- Co(0001) on W2C(111) (ζ-Fe2N structure): r²SCAN+rVV10 equilibrium interface separation d_eq 1.15 Å
- 1L MoTe2 supported on IrTe2: r²SCAN+rVV10 interfacial separation d_int 3.50 Å, contact work function 5.13 eV